Simulation summary

| Crystal | Space group | Theory | Result |
|---|---|---|---|
| rhombohedral Al1 Cu1 F6 | R-3, no. 148 | HSE06 | unit cell volume (hexagonal axes) 265.8 Å³; number of formula units Z 3 |
| trigonal Ag1 Al1 Se2 | P3m1, no. 156 | CHGNet 0.3.0 (machine-learned potential) | volume of the unit cell 88.47 Å³; number of atoms in the cell 4; volume per atom 22.12 Å³ |
| triclinic Cl4 Na1 Nb1 O1 | P1, no. 1 | rev-vdW-DF2 | volume of the conventional unit cell 166.5 Å³; number of formula units Z 1 |
| NbCo5PtAl | Amm2 | r2SCAN | unit cell volume (Z = 2) 199.8 Å³ |
| Ta4Ti3 | P6/mmm | PBEsol | unit cell volume (7 atoms) 118.7 Å³; volume per atom 16.96 Å³ |
| trigonal Si3 Sn1 | P-3m1, no. 164 | PBE | cell volume V (8 atoms) 191.5 Å³; volume per atom 23.93 Å³ |
| hexagonal Cu1 La1 Si1 | P-6m2, no. 187 | r²SCAN-L | volume of the unit cell 64.19 Å³; number of atoms in the cell 3 |
| Si5Ge3 | P-43m | GFN1-xTB (tight binding) | unit cell volume (8 atoms) 182.7 Å³ |